Calculated properties

[r2SCAN+rVV10] Al1 O4 W1 (space group C2/m): volume of the unit cell = 236.2 Å³, number of formula units Z = 4
[DFT (PBE)] Ag1 Au1 Ta2 (space group Pmmm): conventional cell volume = 70.44 Å³, number of atoms in the cell = 4, volume per atom = 17.61 Å³
[SG4] Rb2ScAlF4Cl4 (space group I4/mmm): cell volume = 503.7 Å³, number of atoms in the cell = 24, volume per atom = 20.99 Å³
[r2SCAN+rVV10] Ge1 S1 Te1 (space group P21/c): cell volume V = 345.6 Å³, number of formula units Z = 4
[PET-OMat-S (machine-learned potential)] Mg1 S4 Y2 (space group P-6m2): conventional cell volume = 198.2 Å³, number of atoms in the cell = 7, volume per atom = 28.32 Å³
[DFT (PBEsol)] Al1 Mn1 Nb1 Pt1 (space group F-43m): unit-cell volume = 229.5 Å³, number of formula units Z = 4, volume per atom = 14.34 Å³
[EAM (force field)] Co8 Mo1 Ta2 W1 (space group P3m1): volume of the conventional unit cell (12 atoms) = 155.3 Å³
[PET-OMat-S (machine-learned potential)] wurtzite cadmium selenide (space group P63mc): unit cell volume (4 atoms) = 119.6 Å³
[DFT (r2SCAN)] Y2ZrB6 (space group P6/mmm): volume of the unit cell (9 atoms) = 103.1 Å³
[DFT (r2SCAN)] Cu1 Mg2 (space group Fddd): conventional cell volume = 851.5 Å³, number of atoms in the cell = 48
[MACE-MPA-0 (machine-learned potential)] Na2Ga (space group I4/mcm): unit-cell volume (12 atoms) = 331.2 Å³
[r2SCAN+rVV10] PbLa3I3 (space group I4132): unit cell volume = 2165 Å³, number of formula units Z = 8, volume per atom = 38.66 Å³
[DFT (PBEsol)] N2 Ti1 Zr1 (space group C2/m): cell volume = 255.2 Å³, number of atoms in the cell = 24, volume per atom = 10.63 Å³
[DFT (r2SCAN)] Sc4RuIr2 (space group R-3m): unit-cell volume (hexagonal axes, 21 atoms) = 389.1 Å³, volume per atom = 18.53 Å³
[PET-MAD-S 1.6 (machine-learned potential)] Ge2 S1 Se1 (space group R-3m): unit cell volume (hexagonal axes, 48 atoms) = 1015 Å³
[DFT (r2SCAN)] Au1 Ru2 Sc3 (space group P4/mmm): volume of the unit cell (Z = 1) = 103.3 Å³